Simulation summary

We ran r²SCAN on the (010) surface of olivine-type CaYGaO4 (space group Pnma) (ending in half a plane of Ca over O) and found that its perpendicular relaxation of the outermost calcium atoms away from the slab's central plane is -0.17 Å.

We ran HSE on SnNiCu2S4 (space group P1, #1) and found that its calculated E_gap is 1.0 eV. Measurements on SnNiCu2S4 (phase not stated) find an optical gap of 1.35 eV (direct, Cu-rich and Ni-poor film, Tauc plot).

We ran LDA on Ag4Sr (space group I4/mmm, #139) and found that its average DOS within approximately ±0.2 eV of the Fermi level is 0.359 states/eV per atom.

We ran r²SCAN on IrZr (space group Cmcm, #63) and found that its ε″ (interband, 3 eV) is 17 and its ε″ (interband, 5 eV) is 15.

When Mo3Ba2O10 (space group C2/m, #12) is calculated with r2SCAN+rVV10, the bulk modulus B is 120 GPa.

We ran LDA on ZrNi2P2 (space group I4/mmm) (+0.5% biaxial strain in the (100) plane) and found that its average DOS within approximately ±0.2 eV of the Fermi level is 0.402 states/eV per atom.

We ran r²SCAN on Zn2Sr3Si2 (space group C2/m, #12) and found that its average Bader charge of Sr is 1.32 e, its average Bader charge of Zn is -0.59 e and its average Bader charge of Si is -1.40 e.

When GaNiSm (space group Pnma, #62) is calculated with r²SCAN, the atomic volume is 18 Å3/atom.

When AuNa2P (space group Cmcm, #63) is calculated with r²SCAN, the bulk modulus B is 36 GPa.

When PbF2 (space group Fm-3m, #225) is calculated with r²SCAN (remark: of the electrons alone, at long wavelengths), the refr. index is 1.78 and the birefringence is 0.000. Measurements on it find a refractive index of 1.73 (cubic, at 2000 nm).

We ran r2SCAN+rVV10 on YCsSe2 (space group P63/mmc, #194) and found that its n-type DOS effective mass is 1.2 m_0, its N_C (300 K) is 3.3e+19 cm^-3, its E_CB2 − E_CB1 is 0.26 eV, its m_h* is 0.96 m_0, its density-of-states mass m_d* for holes is 3.2 m_0 and its effective density of states in the valence band at 300 K is 1.5e+20 cm^-3.

We ran r²SCAN on BaPt2Ga (space group P63/mmc) and found that its occupation n_5p per Ba atom is 6.0, its centroid of the occupied Ba 5p PDOS (E_F = 0) is -13.58 eV, its occupation n_5d per Pt atom is 9.2, its centroid of the occupied Pt 5d PDOS (E_F = 0) is -3.07 eV, its occupation n_4s per Ga atom is 1.3 and its centroid of the occupied Ga 4s PDOS (E_F = 0) is -6.94 eV.

When CuPt3Ni2 (space group P4/mmm, #123) is calculated with r²SCAN, the elastic stiffness constant C11 is 365 GPa, the elastic stiffness constant C12 is 140 GPa, the elastic stiffness constant C13 is 187 GPa, the elastic stiffness constant C33 is 271 GPa, the elastic stiffness constant C44 is 118 GPa and the elastic stiffness constant C66 is 72.6 GPa.

When CrHfN2 (space group I41/amd) is calculated with HSE (remark: doubtful: it includes the strain energy of another functional's geometry), the heat of formation is -1.2 eV per atom.

We ran r2SCAN+rVV10 on a TaAs(103)/monoclinic Al2O3(100) stack and found that its shortest film–substrate distance is 3.00 Å and its potential step due to the interface dipole is 0.157 eV.

We ran r²SCAN on AlGa3O6 (space group R-3, #148) and found that its root-mean-square displacement of Ga along one axis at 0 K is 0.035 Å, its root-mean-square displacement of Al along one axis at 0 K is 0.042 Å and its root-mean-square displacement of O along one axis at 0 K is 0.049 Å.

We ran PET-OMat-S (machine-learned potential) on ZnYAlCa (space group P4mm, #99) and found that its Hill shear modulus is 27.51 GPa, its VRH Young's modulus is 68.96 GPa, its elastic stiffness c11 is 63.83 GPa, its elastic stiffness c12 is 34.65 GPa, its elastic stiffness c13 is 38.32 GPa and its elastic stiffness c33 is 70.11 GPa.

We ran TPSSh on FeBa2H6 (space group Fm-3m, #225) and found that its calculated lowest direct bandgap is 2.707 eV.

We ran r²SCAN on GaNi2YSi (space group P4/nmm, #129) and found that its superconducting Tc (mu* = 0.10) is 1.0 K and its superconducting Tc (mu* = 0.16) is 0.19 K.

When NpAgCl6 (space group R-3, #148) is calculated with r2SCAN+rVV10, the conduction-band effective mass is 5.80 m_0.

When the SnGaNaO4(001) surface (space group Pnma, #62) is calculated with r²SCAN, the surface energy per unit area is 0.6 J/m².

We ran r²SCAN on BiInPt6 (space group P4/mmm, #123) and found that its λ_dip (reflectance) is 550 nm and its dip reflectivity R_dip is 59 %.

When fluorite-type TmH2 is calculated with r²SCAN, the Eliashberg coupling constant λ is 0.32, the percentage of the electron-phonon coupling constant λ from the three lowest branches is 76 %, the critical temperature for superconductivity with the 4f electrons treated as nonmagnetic is 0.00 K, the superconducting critical temperature T_c in anisotropic theory with 4f magnetism ignored is 0.00 K, the renormalized Sommerfeld coefficient γ_0(1 + λ_ep) is 1.8 mJ/(K² mol of formula units) and the D(E_F) including both spins is 0.19 per eV per atom.

When Pt6NbSc (space group P4/mmm, #123) is calculated with r²SCAN, the ε″ (interband, 0.5 eV) is 21, the ε″ (interband, 0.75 eV) is 27, the ε″ (interband, 1 eV) is 33, the ε″ (interband, 1.25 eV) is 30, the ε″ (interband, 1.5 eV) is 29 and the ε″ (interband, 2 eV) is 41.

We ran r²SCAN on the Mössbauer signal from 119Sn nuclei in SnCu2Y2Ge (space group P3m1, #156) and found that its Sn isomer shift relative to CaSnO3 or SnO2 is 1.67 mm/s, its electric quadrupole splitting at the tin nucleus is -0.69 mm/s, its principal component of the electric field gradient at the tin site is 8.38 ×10²¹ V/m² and its Sn-site field-gradient asymmetry parameter is 0.00.

When Ti2Pd2In (space group P42/mnm) is calculated with r²SCAN, the NN Ti–Pd separation is 2.62 Å and the NN Pd–In separation is 2.84 Å.

We ran HSE on Bi5Nb3O15 (space group Pnc2) and found that its calculated direct gap E_g^dir is 2.56 eV, its calculated band gap with SOC is 2.68 eV and its calculated minimum vertical band gap in the presence of SOC is 2.68 eV.

When PuAcK2S4 (space group P2/m, #10) is calculated with r2SCAN+rVV10, the effective density of states in the valence band at 300 K is 1.4e+20 cm^-3, the energy separation to the next valence band of the same spin is 0.00 eV and the energy separation between the spin-up and spin-down valence-band maxima is 1.58 eV.

When the ZnMgSi2As4(110) surface (space group I-4, #82) is calculated with r²SCAN, the surface energy per unit area is 0.7 J/m².

When AuAsSe (space group Pca21, #29) is calculated with r2SCAN+rVV10 and r2SCAN (remark: signs depend on the cell's orientation), the piezo constant e15 is 0.01 C/m², the piezo constant e24 is 0.18 C/m², the piezo constant e31 is -0.10 C/m², the piezo constant e32 is 0.10 C/m² and the piezo constant e33 is 0.22 C/m².

When Ta5LaN4 (space group P21/m, #11) is calculated with r²SCAN, the net spin moment is 0.0 μB per atom.

When NbCs3Po4 (space group I-43m, #217) is calculated with r2SCAN+rVV10, the E_above_hull is 34 meV/atom, the crystal binding energy relative to isolated atoms is 3.12 eV per atom, the D_calc is 5.62 g/cm^3 and the ΔE_f with SOC is -0.688 eV per atom.